{"formula": "A-type Y2O3", "sg": "P-3m1", "xc": "GGA-PBEsol", "unit cell volume [Å³]": 66.25, "number of formula units Z": 1}
{"formula": "Mg2Cd4Se2S3Te", "sg": "Cm", "xc": "PET-OMAD-S (machine-learned potential)", "unit cell volume [Å³]": 639.7, "number of atoms in the cell": 24, "volume per atom [Å³]": 26.65}
{"formula": "ScNa2SbSe2S2", "sg": "P2/m", "xc": "PET-OMat-S+D3(BJ) (machine-learned potential)", "unit cell volume [Å³]": 177.8, "number of formula units Z": 1}
{"formula": "HfSe2Br2", "sg": "C2/m", "xc": "vdW-DF-C09", "unit cell volume [Å³]": 510.5, "number of formula units Z": 4}
{"formula": "Ir4ZrMg3", "sg": "Im-3m", "xc": "r²SCAN", "unit cell volume (Z = 2) [Å³]": 247.7}
{"formula": "BaSe2Te", "sg": "Cc", "xc": "PET-MAD-S 1.6+D3(BJ) (machine-learned potential)", "remark": "doubtful: it relaxed to a cell whose proportions differ from the given one's by over 8%", "unit cell volume (Z = 4) [Å³]": 584.1, "volume per atom [Å³]": 36.51}
{"formula": "In2PbO5", "sg": "Cmcm", "xc": "r²SCAN", "unit cell volume [Å³]": 479.0, "number of formula units Z": 4}
{"formula": "AlGa2Ni2", "sg": "P-3m1", "xc": "HSE", "unit cell volume (5 atoms) [Å³]": 67.76}
{"formula": "MgPdAgIn", "sg": "F-43m", "xc": "HSE", "unit cell volume [Å³]": 283.6, "number of atoms in the cell": 16, "volume per atom [Å³]": 17.72}
{"formula": "PCl3", "sg": "P63", "xc": "DFT-LDA", "unit cell volume [Å³]": 181.1, "number of atoms in the cell": 8}
{"formula": "Al3Ir", "sg": "P6_3/mmc", "xc": "rMS-RPBEl", "unit cell volume (Z = 2) [Å³]": 124.0}
{"formula": "CrTeO6", "sg": "P2_1", "xc": "r2SCAN+rVV10", "unit cell volume [Å³]": 206.9, "number of formula units Z": 2, "volume per atom [Å³]": 12.93}
{"formula": "rock-salt ZrN", "sg": "Fm-3m", "xc": "r²SCAN", "unit cell volume (Z = 4) [Å³]": 96.48}
{"formula": "In2NAs", "sg": "P-4m2", "xc": "GGA-PBEsol", "unit cell volume [Å³]": 84.64, "number of formula units Z": 1}
{"formula": "GaNi2Pd", "sg": "P4/mmm", "xc": "HSEsol", "unit cell volume (Z = 1) [Å³]": 49.73, "volume per atom [Å³]": 12.43}
{"formula": "GaN", "sg": "P42/mnm", "xc": "r2SCAN+D3(BJ)", "unit cell volume (8 atoms) [Å³]": 94.90}